Simulation summary

ZrRu contact to diamond(001) by r2SCAN -> interface energy 3.22 J/m²
NiGa contact to diamond(111) by r2SCAN -> interface energy 3.43 J/m²
Hf$_2$Au contact to BP(001) by r2SCAN -> interface energy 0.80 J/m²
ZrPd3 on SiGe(001) by r2SCAN -> interface energy 0.87 J/m²
TaPd$_3$ contact to CdZnTe$_2$(001) by r2SCAN -> interface energy 0.60 J/m²
V$_4$As$_3$ contact to Ge(110) by r2SCAN -> interface energy 0.93 J/m²
Lu contact to AlAs(110) by r2SCAN -> interface energy -1.61 J/m²
Nb$_3$Pt contact to InAlP$_2$(110) by r2SCAN -> interface energy 0.61 J/m²
CaAg on diamond(001) by r2SCAN -> interface energy 3.86 J/m²
ErBi contact to AlN(0001) by r2SCAN -> interface energy 1.05 J/m²
TaAl$_3$ contact to β-Ga$_2$O$_3$(100) by r2SCAN -> interface energy -2.63 J/m²
TiPt$_3$ contact to BAs(001) by r2SCAN -> interface energy 1.27 J/m²
Nb3Rh on Ge(111) by r2SCAN -> interface energy 0.47 J/m²
Gd5Si3 on Si(111), with segregated H by r2SCAN -> interface energy -0.10 J/m²
YSe contact to AlGaN$_2$(000$\bar{1}$) by r2SCAN -> interface energy 0.55 J/m²
ErAs on GaN(10-10) by r2SCAN -> interface energy 1.07 J/m²
AuAl$_2$ contact to BeTe(110) by r2SCAN -> interface energy 1.11 J/m²
ZrIr$_3$ contact to AlGaN$_2$(000$\bar{1}$) by r2SCAN -> interface energy 1.63 J/m²
HfRh contact to SiGe(001) by r2SCAN -> interface energy 0.26 J/m²
V contact to InAlP$_2$(001) by r2SCAN -> interface energy -0.315 J/m²
Pt contact to CdS(000$\bar{1}$) by r2SCAN -> interface energy 0.86 J/m²
Ti contact to AlP(001) by r2SCAN -> interface energy -0.72 J/m²
CoSi contact to InGaAs$_2$(001) by r2SCAN -> interface energy 1.97 J/m²
PdGe contact to β-Ga$_2$O$_3$(100) by r2SCAN -> interface energy 1.66 J/m²
RuO$_2$ contact to Si(001) by r2SCAN -> interface energy -3.91 J/m²
LuSi contact to Si(111), with segregated Ge by r2SCAN -> interface energy 0.92 J/m²
YCu2 on H-terminated diamond(110) by r2SCAN -> interface energy 0.34 J/m²
LaRu$_2$ contact to GaN(000$\bar{1}$) by r2SCAN -> interface energy 0.05 J/m²
ReB$_2$ contact to ZnO(000$\bar{1}$) by r2SCAN -> interface energy 2.76 J/m²
Sb contact to AlAs(001) by r2SCAN -> interface energy 0.737 J/m²
ZrN contact to β-Ga$_2$O$_3$($\bar{2}$01) by r2SCAN -> interface energy -1.53 J/m²
Y$_3$Si$_5$ contact to Ga$_2$AsSb(001) by r2SCAN -> interface energy 0.58 J/m²